{"compound": "YAlGe", "space_group": "Cmcm, No. 63", "method": "r2SCAN", "energy above hull [meV/atom]": 0.0, "cohesive energy [eV/atom]": 4.59, "states at Fermi level [per eV per atom]": 0.26, "unenhanced Sommerfeld coefficient [mJ/(mol K²)]": 1.86, "density [g/cm³]": 5.15}
{"compound": "Mg2InCr3S8", "space_group": "R-3m, No. 166", "method": "r2SCAN", "isochoric heat capacity (50 K) [J/(mol K)]": 48, "isochoric heat capacity (100 K) [J/(mol K)]": 150, "isochoric heat capacity (200 K) [J/(mol K)]": 267, "isochoric heat capacity (298 K) [J/(mol K)]": 308, "isochoric heat capacity (600 K) [J/(mol K)]": 339, "isochoric heat capacity (1000 K) [J/(mol K)]": 346}